DFT results

Q: What does r2SCAN+rVV10 give for C₈H₁₀BrN₃O₂ in Cc?
A: The effective hole mass along a direction tilted 19° from the normal to the a–b plane is 4.0 m_e and the mh* (19° from a) is 8.1 m_e.